With r²SCAN, we obtain for tetragonal NiCu$_{2}$Zn$_{3}$ (P4/mmm) a lattice constant a of 2.665 Å, a length of lattice vector c of 10.33 Å, a D$_{calc}$ of 8.645 g/cm³, a mean nearest-neighbour distance of 2.537 Å and a minimum nearest-neighbour distance of 2.494 Å. With r²SCAN, we obtain for orthorhombic MnRu$_{2}$ (Cmcm) a net magnetic moment μ of 0.00 μ_B/atom. With HSE06 with spin–orbit coupling, we obtain for GaAl3Sb4 (P-43m) an equilibrium electron-hole pair density of the undoped crystal at 600 K of 2e+15 cm⁻³ and an equilibrium electron-hole pair density of the undoped crystal at 900 K of 7.6e+16 cm⁻³. With r2SCAN+rVV10, we obtain for monoclinic SrSnSe$_{2}$ (P2$_{1}$/c) a hole mass 2° off the c-axis of 0.24 m0, an effective hole mass parallel to b of 0.29 m0 and a hole effective mass at 2° from the a* axis of 0.32 m0. Calculations on RbLiPbCl6 (P312) with r2SCAN+rVV10 yield a conduction-band effective mass of 1.50 m0. Calculations on α-sodium disilicate with r²SCAN yield a Na root mean square displacement (1D RMSD) at 0 K of 0.064 Å, a Si root mean square displacement (1D RMSD) at 0 K of 0.043 Å and an O root mean square displacement (1D RMSD) at 0 K of 0.062 Å. Calculations on triclinic SnPbAuBr$_{7}$ (P1) with r²SCAN yield a lowest zone-centre optic mode frequency (negative when imaginary) of 25.28 1/cm. Calculations on orthorhombic Y$_{3}$Cu$_{4}$Ge$_{2}$Si$_{2}$ (Immm) with r²SCAN yield a second-order elastic constant C$_{44}$ of 71.1 GPa, a second-order elastic constant C$_{55}$ of 76.2 GPa and a second-order elastic constant C$_{66}$ of 98.8 GPa.